{"compound": "Al2Ge2O7", "space_group": "C2/c", "system": "vacant O site, site 4e at 0 0.67 0.25", "method": "r2SCAN with HSE06 band edges", "number of unpaired electrons in the +2 charge state": 0.00, "number of unpaired electrons in the 0 charge state": 0.00, "number of unpaired electrons in the -1 charge state": 1}